| formula | symmetry | case | method | remark | result |
|---|---|---|---|---|---|
| BaHCl3 | P21/c | - | r2SCAN + SOC | - | energy separation of the spin-split valence bands 0.00 meV; valence-band spin-splitting strength α$_{v}$ 0.00 eV Å; conduction-band spin splitting Δ$_{c}$ 0.00 meV; conduction-band spin-splitting coefficient α 0.00 eV Å |
| Pm-3m ScPt(110) on Pna21 ZnGeN2(010) | - | - | r2SCAN+rVV10 | - | shortest film–substrate distance 1.96 Å; interface dipole -1.40 eV |
| ZnHo$_{2}$S$_{4}$ | Pnma, orthorhombic | - | r2SCAN | - | Ho phonon band center 102 1/cm; Zn phonon band center 145 1/cm; S phonon band center 240 1/cm |
| GaInPt$_{2}$Ba | P4/nmm, tetragonal | - | r2SCAN | - | density ρ 10.5 g/cc |
| Cr$_{3}$K$_{4}$Cl$_{10}$ | I4/mmm, tetragonal | - | r2SCAN+U+rVV10 | - | unscreened plasma frequency 1.77 eV; rms band velocity at the Fermi level 4.76 ×10⁵ m/s; ρ$_{0}$ × λ 83.0 ×10⁻¹⁶ Ω m²; lowest plasma frequency ω$_{p}$ 0.14 eV; largest principal plasma frequency 2.17 eV; electrical resistivity times electron mean free path (ρ·λ) for transport along the best axis 55.5 ×10⁻¹⁶ Ω m² |
| BiMoO4Br | C2/m | - | r2SCAN | - | calculated band gap E$_{g}$ 3.00 eV |
| NbCaO$_{3}$ | Pnma, orthorhombic | - | r2SCAN+D3(BJ) | - | average DOS within approximately ±0.4 eV of the Fermi level 0.352 states/eV per atom |
| SmSrNaCl$_{6}$ | P$\bar{3}$1c, trigonal | - | r2SCAN+rVV10 | - | effective mass of electrons 2.40 mₑ |
| CaPbMgO4 | Imma | - | r2SCAN | - | d$_{NN}$(Pb–O) 2.13 Å; d$_{NN}$(Mg–O) 2.14 Å; d$_{NN}$(Ca–O) 2.22 Å |
| F-43m AlAs(110) on R-3m Ba3Nb2O8(01-15) | - | - | r2SCAN+rVV10 | - | work of interfacial separation 1.30 J m-2; shortest film–substrate distance 1.79 Å; interface dipole 1.44 eV |
| RhPrO$_{3}$ | Pnma, orthorhombic | - | r2SCAN | 4f levels left out | ΔE$_{hull}$ 0.0 meV atom⁻¹; density ρ 7.83 g/cc |
| D022 HfAl3 | I4/mmm | - | PBEsol + SOC | - | ħΩ_p 4.8 eV; rms Fermi velocity √⟨v_F²⟩ 0.69 ×10⁶ m/s; electron–phonon coupling-weighted log-average phonon energy ħω_log 23 meV; Allen–Dynes root-mean-square phonon frequency ω$_{2}$ 28 meV; Eliashberg function moment 2∫ω α²F(ω) dω 160 meV²; λ-weighted median phonon energy 27 meV |
| Y$_{3.75}$Zr$_{1.25}$Ge$_{3}$ | P6$_{3}$/mcm, hexagonal | chemically disordered alloy | r2SCAN | - | heat of mixing 58.6 meV atom⁻¹; Ω (regular solution model) 0.500 eV per shared site; net spin magnetic moment per atom 0.07 μ_B/atom; density ρ 5.83 g/cc; excess volume over the linear Vegard interpolation between end members -0.4 % |
| Ru$_{2}$BaO$_{7}$ | Ama2, orthorhombic | - | HSE06 | - | calculated direct gap E$_{g}$^dir 0.52 eV |
| Y$_{3}$Si$_{2}$ | Immm, orthorhombic | - | r2SCAN | - | bare intraband plasma frequency ħω_p 2.51 eV; minimum unscreened ħω_p over polarizations 1.88 eV; lowest plasmon frequency 14.21 eV; α$_{s}$ (opaque sample) 50 %; light transmittance τ$_{v}$ of a 10 nm layer 30 %; hyperbolic bandwidth 0.00 eV |
| SrBa$_{2}$Si$_{6}$O$_{12}$N$_{2}$ | P$\bar{3}$, trigonal | - | GW (G0W0@r2SCAN) | - | calculated direct gap E$_{g}$^dir 7.78 eV; quasiparticle weight at the valence band maximum 0.81; spectral weight of the quasiparticle peak at the CBM 0.87; calculated SOC-corrected band gap 7.56 eV; calculated E$_{g}$^dir (with SOC) 7.78 eV |
| Zr$_{7}$Sr$_{2}$O$_{16}$ | R$\bar{3}$, rhombohedral | lithium incorporated on the strontium sublattice (Li$_{Sr}$) | HSE06 | - | (+1/+2) level relative to the valence band maximum 1.01 eV; (+1/+2) level's depth below the conduction band minimum 4.66 eV; (−1/+1) level relative to the valence band maximum 1.44 eV; (−1/+1) level's depth below the conduction band minimum 4.23 eV |
| C$_{12}$H$_{6}$O$_{4}$S$_{2}$ | P2$_{1}$/c, monoclinic | - | r2SCAN+rVV10 | - | ΔE$_{hull}$ 411 meV atom⁻¹; cohesive energy of the solid 5.25 eV atom⁻¹; density ρ 1.82 g/cc |
| YLa | Pmmn, orthorhombic | - | r2SCAN | - | ΔE$_{hull}$ 15 meV atom⁻¹; density ρ 5.34 g/cc |
| cobalt pyroborate | P$\bar{1}$, triclinic | aluminum incorporated on the cobalt sublattice (Al$_{Co}$) (site 2 of 2), 1 of 8 replaced | WC | - | net spin magnetization integrated over the cell 20 μB; maximum spin magnetic moment on a single atom 2.580 μB |
| Zn$_{2}$Ni$_{4}$Sr$_{3}$ | C2/m, monoclinic | - | r2SCAN | - | bare intraband plasma frequency ħω_p 3.60 eV; minimum unscreened ħω_p over polarizations 2.59 eV; lowest plasmon frequency 6.20 eV; plasmonic figure of merit −ε′/ε″ at 633 nm 0.28; α$_{s}$ (opaque sample) 42 %; light transmittance τ$_{v}$ of a 10 nm layer 34 % |
| wurtz-stannite CdCu$_{2}$SiS$_{4}$ | - | positive charge carriers (holes) | r2SCAN + SOC | - | Seebeck coefficient at 900 K and a carrier concentration of 1e+18 cm⁻³ 758 uV/K; Seebeck coefficient at 900 K and a carrier concentration of 1e+19 cm⁻³ 561 uV/K; Seebeck coefficient at 900 K and a carrier concentration of 1e+20 cm⁻³ 366 uV/K; Seebeck coefficient at 900 K and a carrier concentration of 1e+21 cm⁻³ 188 uV/K |
| InYCl$_{4}$ | C2/c, monoclinic | - | HSE06 | - | calculated band gap E$_{g}$ 4.12 eV |
| K3Zn2F9 | P-3m1 | - | r2SCAN | - | calculated band gap E$_{g}$ 0.00 eV |